DFT results

r2SCAN gives Ba2 Ga3 Rh2 in C2/m an imaginary part of the dielectric constant due to interband transitions at 0.5 eV of 57, an imaginary part of the dielectric constant due to interband transitions at 0.75 eV of 49, an imaginary part of the dielectric constant due to interband transitions at 1 eV of 33, an imaginary part of the dielectric constant due to interband transitions at 1.25 eV of 20, an imaginary part of the dielectric constant due to interband transitions at 1.5 eV of 18 and an imaginary part of the dielectric constant due to interband transitions at 2 eV of 14.

r2SCAN gives In6 La1 Pt1 in P4/mmm an imaginary part of the dielectric constant due to interband transitions at 3 eV of 16 and an imaginary part of the dielectric constant due to interband transitions at 5 eV of 5.4.

r2SCAN gives Al9 Ir2 La1 in I41/amd an imaginary part of the dielectric constant due to interband transitions at 3 eV of 18 and an imaginary part of the dielectric constant due to interband transitions at 5 eV of 11.

r2SCAN predicts that Ga2 La6 Pd1 in P-62m has an imaginary part of the dielectric constant due to interband transitions at 3 eV of 8.8 and an imaginary part of the dielectric constant due to interband transitions at 5 eV of 6.4.

r2SCAN predicts that Ca6 Mg6 Sr1 in Immm has an imaginary part of the dielectric constant due to interband transitions at 0.5 eV of 78, an imaginary part of the dielectric constant due to interband transitions at 0.75 eV of 30, an imaginary part of the dielectric constant due to interband transitions at 1 eV of 18, an imaginary part of the dielectric constant due to interband transitions at 1.25 eV of 12, an imaginary part of the dielectric constant due to interband transitions at 1.5 eV of 7.0 and an imaginary part of the dielectric constant due to interband transitions at 2 eV of 4.3.

r2SCAN predicts that P3 S2 Sc6 Se1 in C2/m has an imaginary part of the dielectric constant due to interband transitions at 3 eV of 7.9 and an imaginary part of the dielectric constant due to interband transitions at 5 eV of 8.0.

r2SCAN gives Ca3PdGa3Si2 in P-62m an imaginary part of the dielectric constant due to interband transitions at 0.5 eV of 16, an imaginary part of the dielectric constant due to interband transitions at 0.75 eV of 16, an imaginary part of the dielectric constant due to interband transitions at 1 eV of 21, an imaginary part of the dielectric constant due to interband transitions at 1.25 eV of 32, an imaginary part of the dielectric constant due to interband transitions at 1.5 eV of 30 and an imaginary part of the dielectric constant due to interband transitions at 2 eV of 26.

r2SCAN predicts that Al2 In1 Pd1 Pt2 Zr3 in Amm2 has an imaginary part of the dielectric constant due to interband transitions at 3 eV of 13 and an imaginary part of the dielectric constant due to interband transitions at 5 eV of 12.